DFT results

| Formula | Symmetry | Functional | Remark | Result |
|---|---|---|---|---|
| WAu3 | Pmmm, orthorhombic | EAM (force field) | doubtful: it relaxed to a cell whose proportions differ from the given one's by over 8% | cell volume (Z = 1) 69.61 Å³ |
| copper zinc silicon sulfide (Cu2ZnSiS4) | Pc, monoclinic | PET-OMat-S (machine-learned potential) | - | cell volume (16 atoms) 293.8 Å³ |
| SrCo3(P2O7)2 | P2_1/c, monoclinic | r²SCAN+U | - | cell volume (Z = 2) 511.7 Å³; volume per atom 11.63 Å³ |
| GePtO4 | Cmmm, orthorhombic | r²SCAN | - | cell volume 122.2 Å³; number of atoms in the cell 12; volume per atom 10.19 Å³ |